Task: estimate the r2SCAN+rVV10 shifted to the HSE06 gap result for C12H12N4O7 [P21].
Answer: threshold energy for direct absorption of 1 per micrometer 3.04 eV, theoretical absorption onset relative to the band gap 0.00 eV, threshold energy for direct absorption of 10 per micrometer 3.09 eV, direct-transition absorption coefficient α(589 nm) 0.00 per μm and maximum theoretical PV efficiency for a 0.5-micrometer-thick absorber (direct absorption only) 4.1 %